First-principles data

Task: estimate the r²SCAN result for Nb2PdAl3 (P6_3/mmc, no. 194).
Answer: formation enthalpy -0.64 eV atom⁻¹

Q: What does r²SCAN give for K2(H3PO4)(SeO4) (Pc, no. 7)?
A: The electron occupation of the 3p subshell per potassium atom is 6.0, the occupied K 3p band center relative to the valence band maximum is -10.50 eV, the electron occupation of the 1s subshell per hydrogen atom is 0.4, the occupied H 1s band center relative to the valence band maximum is -7.49 eV, the electron occupation of the 3p subshell per phosphorus atom is 1.1 and the occupied P 3p band center relative to the valence band maximum is -5.38 eV.

Q: What does r2SCAN shifted to the HSE06 gap give for alpha-manganous sulfide?
A: The absorption threshold for vertical transitions at α = 10 μm⁻¹ is 3.68 eV, the α_dir(589 nm) is 0.00 per μm and the maximum theoretical PV efficiency for a 0.5-micrometer-thick absorber (direct absorption only) is 0.9 %.

Task: estimate the r2SCAN+rVV10 result for Na3Dy2AcTe6 (C2/m).
Answer: conduction-band density-of-states effective mass 1.0 m_e, effective density of states in the conduction band at 300 K 2.5e+19 cm^-3, energy of the next conduction band above the lowest one 0.32 eV, effective mass of holes 0.78 m_e, DOS effective mass m*_DOS (holes) 1.3 m_e and valence band effective density of states N_v at 300 K 3.6e+19 cm^-3

Task: estimate the r²SCAN result for NaSr2AcTe3Se (Pm).
Answer: orientationally averaged effective hole mass (harmonic average) 0.569 m_e, highest Γ-point phonon frequency of the simulation cell 157.0 cm⁻¹ and ΔH_mix relative to NaSr2AcTe4 (P2/m) and NaSr2AcSe4 (P2/m) 5.331 meV/atom

Q: What does r2SCAN+SOC give for electron carriers in ThRh2B2C (I4/mmm, no. 139) (remark: The undoped crystal's own electrons and holes change the coefficient by 10 μV/K or more up to 10²¹ per cm³ at 300 K, up to 10²¹ at 600 K and up to 10²¹ at 900 K, and the second set's often at heavier doping and lower temperature too. Those values, of which some even have their sign reversed, hang on the overlap, and on giving electrons and holes the same relaxation time. r2SCAN can close a real gap)?
A: The (S²σ/τ)_max at T = 300 K is 0.27 ×10¹⁰ W/(m K² s), the (S²σ/τ)_max at T = 600 K is 0.37 ×10¹⁰ W/(m K² s) and the (S²σ/τ)_max at T = 900 K is 0.35 ×10¹⁰ W/(m K² s).

Task: estimate the PET-OMat-S (machine-learned potential) result for Ti2SiGe (Cmmm, no. 65).
Answer: atomic volume 15.4 Å3/atom

Task: estimate the r2SCAN+rVV10 result for Pt(111) on BaO(110) (rock salt structure).
Answer: metal–substrate distance 2.39 Å

Q: What does r²SCAN give for Ca4N2BrI (R-3m)?
A: The atomic volume is 21.6 Å3/atom.

Task: estimate the HSE06+SOC result for electron carriers in stannite CZGeS.
Answer: (S²σ/τ)_max at T = 300 K 4.8 ×10¹⁰ W/(m K² s), (S²σ/τ)_max at T = 600 K 15 ×10¹⁰ W/(m K² s) and (S²σ/τ)_max at T = 900 K 28 ×10¹⁰ W/(m K² s)

Task: estimate the r2SCAN+rVV10 result for SrTiO3(100) grown on Ge(110), lattice match 3.
Answer: W_sep 0.592 J m⁻², d_min (film–substrate) 1.93 Å and dipole potential step across the interface -0.660 eV

Task: estimate the r²SCAN result for Mg3ZnAl12 (P4/mmm).
Answer: incompressibility 78 GPa